Calculated properties

1. Ti2Pd3Pt3 (space group P6_3/mmc, no. 194): DFT-PBEsol total magnetic moment per atom 0.00 μB per atom
2. Pb3I2Br4 (space group P-3m1, no. 164): r2SCAN+rVV10 calculated energy gap 2.67 eV
3. LaAgO2 (space group R-3m, no. 166): BEEF-vdW Wulff-averaged surface energy 0.57 J m-2, percentage of total facet area from the dominant form in the equilibrium morphology 86 %, flatness of the crystal's equilibrium form 1, crystal elongation from the Wulff construction 1.54, formation energy at a particle size of 5 nm -2.153 eV per atom
4. PbMg4S5 (space group I4/mmm): DFT-PBEsol calculated energy gap 0.48 eV
5. SrAl2O4 (space group P2_1, no. 4): DFT-r2SCAN electronic dielectric constant 2.75, lowest zone-centre optical mode frequency 71 1/cm, maximum zone-center phonon frequency with LO-TO splitting 938 1/cm, mean infrared-active phonon frequency 126 1/cm
6. cristobalite-type BPO4, biaxial ε∥ = +3%, (100) plane: DFT-PBE mh* (harmonic average over directions) 3.891 m0
7. TaOs (space group P4/mmm, no. 123): DFT-r2SCAN heat of formation -0.30 eV per atom
8. SrCaPt2P2 (space group P-3m1, no. 164): r2SCAN+rVV10 ρ_calc 7.75 g/cm³, signed distance to the hull of all other phases (positive above) 26 meV per atom, cohesive energy 5.15 eV per atom, DOS at the Fermi level 0.48 per eV per atom
9. BiSbSe3 (space group R3m), Ge substituting for Sb, 1 in 7: DFT (LDA) calculated occupied-unoccupied gap 0.000 eV
10. Sn2TeBr2 (space group R-3m, no. 166): HSE06+D3 signed distance to the hull of all other phases (positive above) 59 meV per atom
11. AuCu2AsS4 (space group P-42m): PET-OMat-S (machine-learned potential) heat of formation -0.08 eV per atom
12. Ba2N (space group R-3m), +1.2% biaxial strain in the (0001) plane: DFT-r2SCAN lattice parameter a 4.061 Å, c lattice constant 22.88 Å, ρ_calc 4.400 g/cm³, average nearest-neighbour interatomic distance 2.771 Å, shortest N nearest-neighbour distance 2.771 Å, distance from nitrogen to the furthest atom in its first coordination sphere 2.771 Å; vs measured: unstrained Ba2N (R-3m): a = 4.029, c = 22.425 Å (293 K)
13. YBi2O4Cl (space group P4/mmm, no. 123): r2SCAN+rVV10 static dielectric constant 22.2
14. CaNi2O4 (space group I4_1/a, no. 88): r2SCAN+U atomic volume 11.3 Å3/atom
15. Y2Ti2Si2H (space group I4/mmm, no. 139): r2SCAN+rVV10 calculated energy gap 0.00 eV
16. Ni3Pb2O2 (space group R-3m, no. 166): PET-OMAD-S (machine-learned potential) (remark: without LO-TO splitting) maximum zone-center phonon frequency (no LO-TO splitting) 517 1/cm
17. LiRhSeS (space group P3m1, no. 156): DFT-r2SCAN heat of formation -0.91 eV per atom
18. Sc2Co (space group P6_222, no. 180): DFT-PBEsol ρ_calc 4.64 g/cm³, DOS at the Fermi level 1.43 per eV per atom
19. GaNb4Te4Se4 (space group F-43m, no. 216): DFT-PBE maximum atomic magnetic moment μ_max 0.14 μ_B, saturation magnetization 0.03 T, absolute DOS spin polarization at EF 70 %, lowest energy among non-FM spin configurations, referenced to FM 1 meV per magnetic atom
20. zinc-blende InP (space group F-43m): GW (G0W0@PBEsol) calculated lowest direct band-gap energy E_dir 1.164 eV; vs measured: band gap = 1.35 eV (300 K)
21. cubic perovskite CsCaF3 (space group Pm-3m, no. 221): DFT-PBEsol atomic volume 18.1 Å3/atom
22. Y2ScH3Te3 (space group P6_3/mmc, no. 194): r2SCAN+rVV10 ρ_calc 6.05 g/cm³, signed distance to the hull of all other phases (positive above) 57 meV per atom, cohesive energy 4.27 eV per atom
23. marcasite FeTe2 (space group Pnnm): r2SCAN+rVV10 total magnetic moment per atom 0.00 μB per atom
24. In2NP (space group P3m1): DFT (LDA) density of electronic states g(E) within roughly 0.2 eV on either side of the Fermi level 0.129 states/eV per atom